Simulation summary

## monoclinic SrSnSiO5 (C2/c)
DFT-r2SCAN results
total spin moment per formula unit: 0.00 μB

## Bi2TeSe6 (R-3m)
r2SCAN+rVV10 results
total magnetic moment: 0.00 μB/formula unit

## tetragonal TiRh2Be (P4/mmm)
DFT-r2SCAN results
total spin moment: 0.00 μB per formula unit

## SnTe (R-3m)
vdW-DF-cx results
total magnetic moment: 0.00 μB per formula unit

## cubic Gd3InO6 (Ia-3)
DFT-r2SCAN results
total magnetic moment: 0.00 μB per formula unit

## monoclinic TlBiS2 (thallium bismuth disulfide) (C2/m)
DFT-r2SCAN results
net magnetic moment: 0.00 μB/formula unit

## rhombohedral CsAg2CeCl6 (R3)
DFT-HSE06 results
remark: another spin order may be lower
magnetic moment per formula unit: 1.0 μB

## tetragonal Ni3Si (trinickel silicide) (I-4)
DFT-r2SCAN results
magnetic moment: 0.00 μB per formula unit

## rhombohedral NaLiMn2Cl6 (R3)
DD-RSH-CAM results
remark: another spin order may be lower
net moment: 10.0 μB/formula unit

## tetragonal Ba2PrAsS2 (I4/mmm)
r2SCAN+rVV10 results
remark: 4f moments left out
total spin moment: 0.00 μB per formula unit

## TlNpSn2Cl8 (P-1)
r2SCAN+U results
net magnetic moment: 4.00 μB/formula unit

## VNiPt2 (Pmmn)
DFT-r2SCAN results
net magnetisation per formula unit: 0.00 μB

## α-cristobalite silicon dioxide (P41212)
DFT-r2SCAN results
total magnetic moment per formula unit: 0.00 μB

## NiRhZn2 (Fm-3m)
DFT-r2SCAN results
total spin moment: 0.00 μB/formula unit

## tetragonal La2TiFeO6 (P4/mmm)
DFT-PBE results
remark: another spin order may be lower
magnetic moment: 3.21 μB per formula unit

## monoclinic PbTi3O7 (P21/m)
r2SCAN+rVV10 results
total magnetic moment per formula unit: 0.00 μB

## rhombohedral Sr3Ta2O8 (R-3m)
DFT-r2SCAN results
magnetic moment: 0.00 μB/formula unit

## MnNiSn (P63/mmc)
TM results
remark: another spin order may be lower
total magnetic moment: 3.65 μB per formula unit

## orthorhombic CaFe4O6 (Cmcm)
r2SCAN+U results
total magnetic moment: 0.00 μB per formula unit

## CoTa3S6 (P6322)
DFT-r2SCAN results
remark: the magnetic order is undecided
total magnetic moment: 0.00 μB/formula unit

## orthorhombic MnCoNi4 (Pmm2)
DFT (LDA) results
remark: another spin order may be lower
net magnetisation per formula unit: 6.41 μB

## orthorhombic LiAl5As4S2 (Pmc21)
r2SCAN+rVV10 results
magnetic moment per formula unit: 0.00 μB

## BaSb2Te2S2 (Pnma)
r2SCANh results
magnetic moment per formula unit: 0.00 μB

## orthorhombic Ba2PtAg (Pmmn)
DFT-r2SCAN results
magnetic moment per formula unit: 0.00 μB